First-principles data

Compound; Space group; Functional; Tantalum 5d occupation number per atom; Occupied Ta 5d band center relative to the valence band maximum [eV]; Oxygen 2p occupation number per atom; Occupied O 2p band center relative to the valence band maximum [eV]
Sr4Ta2O9; P63/m; DFT-r2SCAN; 2.4; -2.97; 5.1; -1.58